Computed values

Crystal	Space group	Case	Method	Remark	Electron band mass [m₀]
K2Cu2NiF6	C2/m	-	r²SCAN+U	-	0.74
C₁₄H₄N₂O₈Zn₂	P4₂/mnm, No. 136	-	r²SCAN+rVV10	-	42.00
Ta₆FeMn₂O₁₈	C2/m, No. 12	-	r²SCAN+U	-	2.10
C18H18BNO	P-1	-	r²SCAN+rVV10	-	7.60
AlGa₄As₅	I4̄, No. 82	+1.5% biaxial (001) strain at constant perpendicular cell length	DFT-PBEsol	-	0.03
C14H8Hg2I4S6	P-1	+1.5% biaxial strain in the (001) plane	rVV10	-	2.00
CBrN	I4mm, No. 107	-	rVV10	-	0.68
TiTaP₃O₁₂	R3c, No. 161	-	DFT-r2SCAN	-	7.80
carbon diselenide	P4₂/mnm, No. 136	-	DFT (LDA)	doubtful	1.39
NaV₃S₂O₁₄H₆	R3̄m, No. 166	-	r²SCAN+U	-	7.30
VBe₂CsCl₈	R3̄, No. 148	-	r²SCAN+U+rVV10	-	10.00
C₃₈H₄₀Cl₆N₆O₂S₂	P1̄, No. 2	at a pressure of 2 GPa	mBEEF	doubtful	1.00
MnPbK₂Cl₆	C2/m, No. 12	-	r²SCAN+U+rVV10	-	1.20
tribarium tungstate	P2₁/c, No. 14	-	DFT-r2SCAN	-	0.83
Al₃Ga₃Sb₂PAs₃	Cm, No. 8	[100] axis strained by +3%, remaining dimensions unchanged	DFT-HSE06	-	0.22
InTlCs₂Te₂	Pm, No. 6	1/1 superlattice	DFT-r2SCAN	doubtful: two programs disagree under PBEsol	0.90
InNiLiF₆	P4₂nm, No. 102	-	r²SCAN+U	-	0.60
FeSbO₂At	P2₁/m, No. 11	-	r²SCAN+rVV10	-	4.40
Pb₇MgSSe₇	P3m1, No. 156	-	EV93	doubtful	0.34
Sr2YBiCu2O7	Ima2	-	DFT-r2SCAN	-	1.00
CoFeO₅P	Pnma, No. 62	-	r²SCAN+U	-	29.00
CdTlSbBr₆	P312, No. 149	-	vdW-DF3-opt2	-	0.98
C14H14N2O2S	P-1	-	r²SCAN+rVV10	-	2.40
TiTlAu₃S₄	P4̄3m, No. 215	-	DFT-r2SCAN	-	0.33
H2CdF4	C2/m	at 5 GPa	DFT (LDA)	-	0.46
Li4Sr4As3P	Pm	at 2 GPa	PBEsol+D3(BJ)	-	0.51
Li₆AsSb	P6̄m2, No. 187	-	WC	-	0.28
Mg5CrSe6	C2/m	-	DFT-r2SCAN	-	3.60
CdPb₃Se₂Te₂	R3̄m, No. 166	-	DFT-PBEsol	-	0.15
NbLu₃O₇	Cmcm, No. 63	in the La₃NbO₇ lattice	DFT-HSE06	doubtful	1.00
orthorhombic perovskite yttrium orthoscandate	-	-	r²SCAN, without spin-orbit coupling, over all directions	-	2.89
CdK₂GeTe₄	I4̄, No. 82	-	DFT-PBEsol	-	2.87